KIr2Sb2 [I4/mmm], elements: metals
functional: r2SCAN+rVV10
E_form of the lowest-energy stoichiometric antisite pair: 3.36 eV

Ba2UO2(PO4)2 [P-1]
functional: r2SCAN
24 component of the elastic stiffness tensor in Voigt notation: 7.9 GPa
25 component of the elastic stiffness tensor in Voigt notation: 6.7 GPa
26 component of the elastic stiffness tensor in Voigt notation: -9.6 GPa
34 component of the elastic stiffness tensor in Voigt notation: 10.2 GPa
35 component of the elastic stiffness tensor in Voigt notation: -9.6 GPa
36 component of the elastic stiffness tensor in Voigt notation: -8.4 GPa

Ca3Ga4Ge4 [C2/m]
functional: r2SCAN
worst-axis ρ_0λ: 49.1 ×10⁻¹⁶ Ω m²

Ba3Au3Zn2 [No. 63]
functional: r2SCAN
density of states at the Fermi level with spin-orbit coupling: 0.61 per eV per atom

Ca4Ni3(CN)2C [No. 12]
functional: r2SCAN
R(450 nm): 35 %
R(550 nm): 36 %
R(633 nm): 42 %
R(650 nm): 44 %

ZrTi2Ga4 [No. 139]
functional: r2SCAN
L* value: 74
CIE 1976 a* coordinate: -1
CIELAB yellow-blue coordinate b*: 0.00
chroma (C*_ab): 1

FrPtTeO6 [No. 149]
functional: HSE06
largest magnitude of the magnetisation integrated over one Pt-centred atomic sphere: 0.33 Bohr magnetons
largest magnitude of the magnetisation integrated over one O-centred atomic sphere: 0.21 Bohr magnetons

AgNiF3 [No. 63]
functional: r2SCAN+U
bulk modulus B_0: 91 GPa

NiGe (011) [Pnma] grown on Se (10-10) [P3121]
functional: r2SCAN+rVV10
shortest film–substrate distance: 2.30 Å
interface dipole potential: -0.221 eV

Ca3Ir2Zn [No. 167]
functional: r2SCAN
R(450 nm): 43 %
R(550 nm): 46 %
R(633 nm): 49 %
R(650 nm): 49 %

GeSiS4 [No. 82], vacancy on the sulfur sublattice (V(S))
functional: r2SCAN with HSE06 band edges
zero-phonon line energy E_ZPL for capture of an electron by the defect with charge +2: 2.09 eV
Franck–Condon shift for electron capture at charge +2: 0.64 eV
mean phonon energy of the q → q − 1 electron-capture transition with q = +2: 30 meV
lower-bound estimate of the Huang–Rhys parameter S for electron trapping in charge state +2: 21.6
classical barrier for nonradiative electron capture in the +2 charge state: 0.82 eV
luminescence band maximum for radiative capture of an electron by the defect with charge +2: 1.45 eV

Sr3YFeO6 [No. 167], T = 600 K
functional: r2SCAN+U
κ_L along a: 2.3 W/m-K
lattice thermal conductivity κ_l in the b direction: 2.3 W/m-K
LTC along the c-axis: 4.1 W/m-K

La2Pd6AuB [No. 12]
functional: r2SCAN
computed band-gap energy (incl. SOC): 0.00 eV

AuBiSb [No. 5]
functional: r2SCAN+rVV10
unscreened Drude plasma energy: 4.99 eV
minimum principal-axis bare plasma energy ħω_p,min: 2.00 eV
lowest plasmon frequency: 13.36 eV
negative of the ratio of the real to the imaginary part of the permittivity at 633 nm: 0.04
α_s (opaque sample): 36 %
visible light transmission (VLT) through a 10 nm film: 17 %

Cs4HTeI [No. 107]
functional: r2SCAN+rVV10
closest Cs–H contact distance: 2.91 Å
closest Cs–Te contact distance: 3.73 Å
closest Cs–I contact distance: 3.87 Å

beta-Ga2O3, defect pair of a lithium-for-gallium substitution and a lithium-for-gallium substitution (Li(Ga)–Li(Ga))
functional: PBE0
remark: the host may rearrange around Li_Ga–Li_Ga(+2)
E_bind (Li(Ga)[+] + Li(Ga)[+] → (Li(Ga)-Li(Ga))[2+], positive means attraction): 1.78 eV